zinc-blende ZnSe (F-43m), Se on Zn's site by r²SCAN with HSE06 band edges -> unpaired electrons (charge +2) 0.00, unpaired electrons (charge +1) 1, unpaired electrons (charge 0) 0.00, unpaired electrons (charge -1) 1, unpaired electrons (charge -2) 0.00
SrCa₂O₃ (P3̄m1), missing O atom, Wyck. 1b, frac. coords. 0 0 0.5 by r²SCAN with HSE06 band edges (remark: further charges may be stable) -> unpaired electrons (charge +2) 0.00, unpaired electrons (charge +1) 1, unpaired electrons (charge 0) 0.00
NdSF (P4/nmm), P substituting for S by r²SCAN with HSE06 band edges -> unpaired electrons (charge +3) 0.00, unpaired electrons (charge +1) 0.00, unpaired electrons (charge 0) 1, unpaired electrons (charge -1) 0.00
Cd₃BeS₄ (P4̄3m), Li substituting for Cd by r²SCAN with HSE06 band edges -> unpaired electrons (charge +1) 0.00, unpaired electrons (charge 0) 1, unpaired electrons (charge -1) 0.00
AgCuGa₂Se₄ (I4̄), Se self-interstitial by r²SCAN with HSE06 band edges -> unpaired electrons (charge +1) 1, unpaired electrons (charge 0) 0.00
Zn₂As₂O₇ (C2/c), Mo substituting for As, at (0.07, 0.48, 0.87), Wyckoff 8f by r²SCAN with HSE06 band edges -> unpaired electrons (charge +1) 0.00, unpaired electrons (charge 0) 1, unpaired electrons (charge -1) 0.00
alpha-Bi₂Se₃, Cr substituting for Bi by r²SCAN+rVV10 with HSE06 band edges -> unpaired electrons (charge 0) 3
Rb5LiO2Te (P4/mmm), Mg on Li's site by r²SCAN+rVV10 with HSE06 band edges -> unpaired electrons (charge +1) 0.00, unpaired electrons (charge 0) 1
changchengite (BiIrS), missing Bi atom by r²SCAN with HSE06 band edges -> unpaired electrons (charge +2) 1, unpaired electrons (charge +1) 0.00, unpaired electrons (charge 0) 1, unpaired electrons (charge -1) 2, unpaired electrons (charge -2) 1
AgCu₂PS₄ (Pmn2₁), Zn substituting for Cu by r²SCAN with HSE06 band edges -> unpaired electrons (charge +1) 0.00, unpaired electrons (charge 0) 1, unpaired electrons (charge -1) 0.00
CsAgHfTe3 (P21/m), Nb on Hf's site by r²SCAN+rVV10 with HSE06 band edges -> unpaired electrons (charge 0) 1, unpaired electrons (charge -1) 2
y-Y₂Si₂O₇, O self-interstitial by r²SCAN with HSE06 band edges -> unpaired electrons (charge +2) 0.00, unpaired electrons (charge +1) 1, unpaired electrons (charge 0) 0.00, unpaired electrons (charge -2) 0.00
Cd₄TeSe₃ (P4̄3m), antisite Se on the Cd sublattice by r²SCAN+rVV10 with HSE06 band edges (remark: further charges may be stable) -> unpaired electrons (charge +2) 0.00, unpaired electrons (charge +1) 1, unpaired electrons (charge 0) 0.00, unpaired electrons (charge -2) 0.00
β-NaFeO2-type CdGeN₂, N self-interstitial by r²SCAN with HSE06 band edges (remark: further charges may be stable) -> unpaired electrons (charge +3) 0.00, unpaired electrons (charge +2) 1, unpaired electrons (charge 0) 1
HfZrO₄ (P2₁), missing Hf atom by r²SCAN with HSE06 band edges (remark: further charges may be stable) -> unpaired electrons (charge -4) 0.00
Ga4SnSb2Se (I-42m), Mn on Ga's site by r²SCAN+rVV10 with HSE06 band edges (remark: further charges may be stable) -> unpaired electrons (charge 0) 4, unpaired electrons (charge -1) 5